Calculated properties

HfSc2MgSe6 (space group R3) by r2SCAN → unit-cell volume (hexagonal axes, 30 atoms) 723.3 Å³, volume per atom 24.11 Å³
MgB7 (space group Imma) by r²SCAN+rVV10 → unit cell volume 502.4 Å³, number of atoms in the cell 64
RuLaK2O6 (space group Fm-3m) by PBEsol → unit cell volume (Z = 4) 603.4 Å³
Cs3CuGe4 (space group Pmmn) by LDA → volume of the conventional unit cell 510.2 Å³, number of formula units Z 2, volume per atom 31.89 Å³
Zn2CdMg2Se5 (space group Imm2) by r²SCAN+rVV10 → cell volume V 499.4 Å³, number of formula units Z 2
Hg2BaSb2 (space group P-3m1) by r2SCAN → unit cell volume 164.5 Å³, number of atoms in the cell 5, volume per atom 32.91 Å³
Ru4V3Zr (space group P4/mmm) by r2SCAN (remark: doubtful) → unit-cell volume (Z = 1) 116.5 Å³
Pt6AuSb (space group Fm-3m) by HISS → unit cell volume (32 atoms) 507.5 Å³
HgCd3Te4 (space group R3m) by Stillinger-Weber (force field) → unit cell volume (hexagonal axes) 813.9 Å³, number of formula units Z 3, volume per atom 33.91 Å³
Al2CaSeTe3 (space group P1) by PBEsol → volume of the conventional unit cell (Z = 1) 212.8 Å³, volume per atom 30.40 Å³
CuCa2SbO4 (space group P4/mmm) by MACE-MPA-0 (machine-learned potential) → unit cell volume (Z = 1) 113.2 Å³
W2CaPbS6 (space group P4/mmm) by PBE → unit-cell volume 215.3 Å³, number of formula units Z 1, volume per atom 21.53 Å³
Sb2SSeTe (space group C2/m) by vdW-DF2 → unit cell volume 646.6 Å³, number of atoms in the cell 20
β-Sn3N4 (space group P63/m) by PBEsol → unit cell volume 237.4 Å³, number of formula units Z 2
CaSr3N2I2 (space group Cm) by HSE06 → cell volume V 414.9 Å³, number of atoms in the cell 16
scheelite WCaO4 by revPBE+D3 → unit cell volume 317.0 Å³, number of formula units Z 4